Crystal, Space group, Theory, Result
monoclinic MnO(OH)·H2O, "P21, No. 4", r²SCAN+rVV10, unit-cell volume 104.7 Å³; number of atoms in the cell 14
cubic ScVF6, "Fm-3m, No. 225", r²SCAN+U, unit cell volume 492.8 Å³; number of formula units Z 4
monoclinic CaHfZnSb3, "P21/m, No. 11", r²SCAN+rVV10, conventional cell volume (12 atoms) 314.2 Å³
orthorhombic NbVO4, "Cmmm, No. 65", PET-OMat-S (machine-learned potential), unit cell volume (12 atoms) 139.5 Å³
tetragonal CrFe2GaC, "P4/mmm, No. 123", GGA-PBEsol, volume of the conventional unit cell 52.64 Å³; number of atoms in the cell 5
Na5NpO4, C2/m, r²SCAN+U, unit cell volume 339.6 Å³; number of atoms in the cell 20
orthorhombic MnPt4Zn3, "Pmmm, No. 47", HSE06 hybrid DFT, volume of the conventional unit cell 116.2 Å³; number of formula units Z 1; volume per atom 14.53 Å³
rhombohedral Cd2Zn2S3Se, "R3m, No. 160", Stillinger-Weber (force field), conventional cell volume (hexagonal axes) 553.7 Å³; number of formula units Z 3
rhombohedral PbCd5Te5S, "R3, No. 146", SOGGA, unit cell volume (hexagonal axes) 1195 Å³; number of atoms in the cell 36; volume per atom 33.19 Å³
tetragonal Ba3AlO4F, "I4/mcm, No. 140", vdW-DF3-opt2, cell volume (36 atoms) 596.2 Å³
monoclinic Ca2MnOsO6, "P21/c, No. 14", r²SCAN+U, volume of the conventional unit cell (Z = 2) 228.2 Å³; volume per atom 11.41 Å³
trigonal KNa11Rh6F36, "P321, No. 150", HSE06 hybrid DFT, cell volume V 739.8 Å³; number of atoms in the cell 54; volume per atom 13.70 Å³
rhombohedral InBAs2, "R3m, No. 160", BEEF-vdW, "cell volume V (hexagonal axes, Z = 6) 519.0 Å³"
CoAg2Cu, R3m, EAM (force field), "cell volume (hexagonal axes, 12 atoms) 174.9 Å³"
monoclinic SbVBr8, "P2, No. 3", DFT-LDA, unit cell volume (Z = 1) 283.0 Å³
cubic In3Li, "Pm-3m, No. 221", DFT-LDA, volume of the unit cell (Z = 1) 86.25 Å³